DFT results

DFT (r2SCAN) predicts that Gd2GeO5 (C2/c) has a molar heat capacity at constant volume at 50 K of 32.0 J/(mol K), a molar heat capacity at constant volume at 100 K of 75.2 J/(mol K), a molar heat capacity at constant volume at 200 K of 128.0 J/(mol K), a molar heat capacity at constant volume at 298 K of 156.0 J/(mol K), a molar heat capacity at constant volume at 600 K of 185.6 J/(mol K) and a molar heat capacity at constant volume at 1000 K of 194.4 J/(mol K).
PBEsol+DMFT gives BaCu3O4 (Cmmm) (-2.25% uniaxial strain along [100]) an electronic heat capacity coefficient of 22.152 mJ/(mol K²).